{"compound": "SrNiSi3", "space_group": "I4mm, no. 107", "method": "MACE-MPA-0 (machine-learned potential)", "unit-cell volume [Å³]": 174.5, "number of formula units Z": 2}
{"compound": "SrPdPt2O6", "space_group": "Cmmm, no. 65", "method": "DFT-LDA", "unit cell volume (20 atoms) [Å³]": 238.6}
{"compound": "CsB2F7", "space_group": "P-421m", "method": "GGA-PBE", "unit cell volume (20 atoms) [Å³]": 363.8, "volume per atom [Å³]": 18.19}
{"compound": "Y3PdAg2", "space_group": "P4/mmm, no. 123", "method": "MACE-MPA-0 (machine-learned potential)", "unit cell volume (Z = 1) [Å³]": 141.2}
{"compound": "LiAlS2", "space_group": "R3m, no. 160", "method": "r²SCAN", "cell volume V (hexagonal axes, 12 atoms) [Å³]": 206.4, "volume per atom [Å³]": 17.20}
{"compound": "AlN", "space_group": "F-43m", "method": "PET-MAD-S 1.6 (machine-learned potential)", "unit cell volume [Å³]": 83.48, "number of atoms in the cell": 8}
{"compound": "Sr2RuFeO6", "space_group": "C2/m, no. 12", "method": "GGA-PBEsol", "remark": "doubtful", "volume of the unit cell [Å³]": 230.2, "number of formula units Z": 2}
{"compound": "In2PAs", "space_group": "Pmn21", "method": "CHGNet 0.3.0+D3(BJ) (machine-learned potential)", "cell volume (8 atoms) [Å³]": 213.9, "volume per atom [Å³]": 26.74}